Nb5Sn4 (space group I4/m) / DFT-LDA / total magnetic moment per formula unit: 0.00 μB
La<sub>5</sub>Sb<sub>3</sub> (space group P6<sub>3</sub>/mcm, no. 193) / GGA-PBE / total magnetic moment: 0.00 μB per formula unit